Calculated properties

crystal	symmetry	method	remark	result
PbTe	P6₃/mmc, No. 194	LC-ωPBE+SOC	-	unit cell volume (4 atoms) 136.0 Å³
Li₅CuIn₃	P3m1, No. 156	r²SCAN	-	unit cell volume 156.2 Å³; number of atoms in the cell 9; volume per atom 17.36 Å³
Li3O(OH)	Ima2	rev-vdW-DF2	-	unit cell volume 201.1 Å³; number of atoms in the cell 24; volume per atom 8.380 Å³
TiRuRhSn	F4̄3m, No. 216	LDA	-	unit cell volume (Z = 4) 239.8 Å³; volume per atom 14.99 Å³
NaLaMgTeO₆	R3, No. 146	r²SCAN	-	unit cell volume (hexagonal axes, Z = 3) 360.3 Å³
SrPtH4	Immm	r2SCAN-L	-	unit cell volume 147.1 Å³; number of formula units Z 2; volume per atom 12.26 Å³
K₂Na₂ZrS₃Se	Cm, No. 8	GGA-PBEsol	doubtful: the cells may differ in a second way, such as a distortion that only some of them made, so their differences needn't come from the stated change	unit cell volume (18 atoms) 624.1 Å³; volume per atom 34.67 Å³
TiNbPtAl₅	Pmm2, No. 25	HSE	-	unit cell volume (8 atoms) 124.7 Å³
Sr₂CaCu	Cmcm, No. 63	r²SCAN	-	unit cell volume 613.8 Å³; number of formula units Z 4; volume per atom 38.36 Å³
U₃O₅F₂	C2/m, No. 12	r²SCAN	-	unit cell volume 1052 Å³; number of atoms in the cell 80; volume per atom 13.15 Å³
Cs₂SnGeI₆	P4/m, No. 83	GGA-PBE	-	unit cell volume 461.7 Å³; number of formula units Z 1; volume per atom 46.17 Å³
Te	C2, No. 5	vdW-DF-cx	-	unit cell volume 198.7 Å³; number of atoms in the cell 6
Na₈Sb₂S₉	P3̄m1, No. 164	r²SCAN	-	unit cell volume 560.3 Å³; number of formula units Z 1
ordered Ge₀.₇₅Sn₀.₂₅O₂	Pmmm, No. 47	WC	-	unit cell volume (12 atoms) 125.5 Å³
ordered Si₀.₅Ge₀.₅	R3̄m, No. 166	PET-MAD-S 1.6 (machine-learned potential)	-	unit cell volume (hexagonal axes) 256.7 Å³; number of atoms in the cell 12; volume per atom 21.39 Å³
HfFeAuSi2	I-4m2	GGA-PBEsol	-	unit cell volume 147.0 Å³; number of atoms in the cell 10
In2BiSb	P-4m2	GGA-PBEsol	-	unit cell volume 145.1 Å³; number of formula units Z 1; volume per atom 36.27 Å³
Bi₅Se₅S₂	C2/m, No. 12	r²SCAN	-	unit cell volume (24 atoms) 692.6 Å³; volume per atom 28.86 Å³
half-Heusler TiPtGe	-	LDA	-	unit cell volume 204.2 Å³; number of atoms in the cell 12; volume per atom 17.02 Å³
Pb3CdSTe3	R3m	GGA-PBEsol	-	unit cell volume (hexagonal axes) 711.6 Å³; number of formula units Z 3
CaFe2ZrO6	R32	rigid-ion Morse (force field)	-	unit cell volume (hexagonal axes) 327.5 Å³; number of atoms in the cell 30
SrMg₂PtSn	Fmm2, No. 42	HSE03	-	unit cell volume 499.3 Å³; number of atoms in the cell 20
Ti₃MoNi₂	P4/mmm, No. 123	SevenNet-l3i5 (machine-learned potential)	-	unit cell volume 85.90 Å³; number of atoms in the cell 6
Ir2B3	C2/m	GGA-PBE	-	unit cell volume (Z = 4) 204.2 Å³
rock-salt SnSb	Fm3̄m, No. 225	LDA	-	unit cell volume 220.8 Å³; number of formula units Z 4
KNaLiAg₃P₂	R3m, No. 160	vdW-DF-cx	-	unit cell volume (hexagonal axes, 24 atoms) 521.4 Å³
Cs₂RbBiF₆	Fm3̄m, No. 225	AM05	-	unit cell volume (Z = 4) 967.9 Å³; volume per atom 24.20 Å³
perovskite SrCeO₃	-	r²SCAN	-	unit cell volume 318.8 Å³; number of atoms in the cell 20
Hf2V3Fe	P63/mmc	r²SCAN	-	unit cell volume (12 atoms) 185.4 Å³
half-Heusler HfPdSn	-	MACE-MPA-0 (a learned potential that was trained on PBE), at its own relaxed structure and not DFT's	-	unit cell volume (12 atoms) 258.5 Å³
AuAg3	P63/mmc	PET-OMat-S (machine-learned potential)	-	unit cell volume 142.9 Å³; number of atoms in the cell 8; volume per atom 17.86 Å³
PaBr₃Cl	Cmcm, No. 63	r2SCAN+rVV10	-	unit cell volume 681.4 Å³; number of formula units Z 4